Calculated properties

strained cells' levels (r2SCAN, without spin-orbit coupling) run on ordered ZnTe0.8S0.2 in #44 finished: electron deformation potential = 5.5 eV